{"formula": "Li6Nb2O7", "sg": "P-1", "xc": "r2SCAN + SOC", "remark": "The undoped crystal's own electrons and holes change the coefficient by 10 μV/K or more up to 10¹⁹ per cm³ at 600 K and up to 10²⁰ at 900 K, and the second set's often at heavier doping and lower temperature too. Those values hang on the gap, and on giving electrons and holes the same relaxation time. r2SCAN usually makes a gap too narrow. HSE06 gives these bands a gap of 1.28 eV", "intrinsic carrier density at 300 K [cm^-3]": 1.8e+16, "intrinsic carrier density at 600 K [cm^-3]": 3.5e+18, "intrinsic carrier density at 900 K [cm^-3]": 2.7e+19}
{"formula": "Cu2SSe2Zr", "sg": "C2/m", "xc": "HSE06 + SOC", "intrinsic carrier density at 600 K [cm^-3]": 9.6e+14, "intrinsic carrier density at 900 K [cm^-3]": 8.8e+16}
{"formula": "CRu3Zr", "sg": "Pm-3m", "xc": "r2SCAN + SOC", "remark": "The undoped crystal's own electrons and holes change the coefficient by 10 μV/K or more up to 10²¹ per cm³ at 300 K, up to 10²¹ at 600 K and up to 10²¹ at 900 K, and the second set's often at heavier doping and lower temperature too. Those values hang on the overlap, and on giving electrons and holes the same relaxation time. r2SCAN can close a real gap. HSE06 gives these bands no gap", "intrinsic carrier density at 300 K [cm^-3]": 4.4e+21, "intrinsic carrier density at 600 K [cm^-3]": 4.5e+21, "intrinsic carrier density at 900 K [cm^-3]": 4.6e+21}
{"formula": "orthorhombic silver aluminium oxide", "xc": "r2SCAN + SOC", "remark": "The undoped crystal's own electrons and holes change the coefficient by 10 μV/K or more up to 10¹⁸ per cm³ at 900 K, and the second set's often at heavier doping and lower temperature too. Those values hang on the gap, and on giving electrons and holes the same relaxation time. r2SCAN usually makes a gap too narrow. HSE06 gives these bands a gap of 2.35 eV", "intrinsic carrier density at 900 K [cm^-3]": 1.1e+17}
{"formula": "AlH4Th2", "sg": "I4/mcm", "xc": "HSE06 + SOC", "intrinsic carrier density at 300 K [cm^-3]": 1.6e+21, "intrinsic carrier density at 600 K [cm^-3]": 1.6e+21, "intrinsic carrier density at 900 K [cm^-3]": 1.7e+21}
{"formula": "1T-platinum disulphide", "sg": "P-3m1", "xc": "HSE06 + SOC", "intrinsic carrier density at 600 K [cm^-3]": 6.3e+14, "intrinsic carrier density at 900 K [cm^-3]": 9e+16}
{"formula": "AgAsSnTe3", "sg": "P2_1/m", "xc": "r2SCAN + SOC", "remark": "The undoped crystal's own electrons and holes change the coefficient by 10 μV/K or more up to 10¹⁹ per cm³ at 600 K and up to 10²⁰ at 900 K, and the second set's often at heavier doping and lower temperature too. Those values, of which some even have their sign reversed, hang on the gap, and on giving electrons and holes the same relaxation time. r2SCAN usually makes a gap too narrow. HSE06 gives these bands a gap of 0.54 eV", "intrinsic carrier density at 300 K [cm^-3]": 3e+16, "intrinsic carrier density at 600 K [cm^-3]": 4.1e+18, "intrinsic carrier density at 900 K [cm^-3]": 2.7e+19}
{"formula": "BaPd2Se4", "sg": "P2_1/m", "xc": "HSE06 + SOC", "intrinsic carrier density at 600 K [cm^-3]": 2e+15, "intrinsic carrier density at 900 K [cm^-3]": 1.4e+17}